Calculated properties

[HSE06] MoP2Pd [P6_3/mmc, no. 194]: calculated band gap = 0.0 eV
[r2SCAN] Ge4Sn2V6Y [P6/mmm, no. 191]: plasma frequency = 2.26 eV, rms Fermi velocity = 3.51 ×10⁵ m/s, resistivity times mean free path = 35.1 ×10⁻¹⁶ Ω m², lowest plasma frequency = 1.53 eV, highest plasma frequency = 2.54 eV, resistivity times mean free path along best axis = 28.2 ×10⁻¹⁶ Ω m²